First-principles data

We ran r²SCAN+U on Ba₇Cl₄CoO₂₁V₆ (space group No. 63) and found that its net magnetic moment is 3.00 μB per formula unit.

When tetragonal MnRh₂Sb is calculated with r2SCAN meta-GGA, the net moment per formula unit is 4.48 μB.

When HgN3 (space group P21/c) is calculated with r²SCAN+rVV10, the magnetic moment is 0.00 μB per formula unit.

We ran r²SCAN+U on FNbO₃V (space group No. 9) and found that its net moment per formula unit is 0.00 μB.

When AlCdSbSe (space group No. 31) is calculated with r²SCAN+rVV10, the total magnetic moment per formula unit is 0.00 Bohr magnetons.

When MnNbO₆Sr₂ (space group No. 87) is calculated with r2SCAN meta-GGA, the total spin moment per formula unit is 0.00 μB.

When Nb₂Te₃ (space group No. 11) is calculated with r²SCAN+rVV10, the total spin moment is 0.00 μB/formula unit.

When Ba₂Co₃KO₆ (space group No. 42) is calculated with PBE+U (remark: another spin order may be lower), the total magnetic moment per formula unit is 3.0 Bohr magnetons.

When ScInN2 (space group R-3m) is calculated with r2SCAN meta-GGA, the total spin moment is 0.00 μB/formula unit.

When AlB2-type chromium diboride is calculated with HSE06 hybrid DFT, the net magnetisation is 2.32 μB per formula unit.

We ran vdW-DF-cx on Au₂Ti₃W (space group No. 123) (remark: doubtful; another spin order may be lower) and found that its magnetic moment is 0.91 μB per formula unit.

When NiPTa (space group No. 62) is calculated with r2SCAN meta-GGA, the net moment is 0.00 μB/formula unit.

When Co4Rh4IrBe3 (space group P4/mmm) is calculated with r2SCAN meta-GGA, the net magnetic moment is 0.00 μB/formula unit.

We ran r²SCAN+rVV10 on vysotskite (PdS) (space group P42/m) and found that its magnetic moment is 0.00 μB per formula unit.

When K₂MgS₂ (space group No. 72) is calculated with r2SCAN meta-GGA, the magnetic moment per formula unit is 0.00 μB.

When Fe₂Ga₂La (space group No. 139) is calculated with PBEsol+SOC, the magnetic moment is 3.55 μB/formula unit.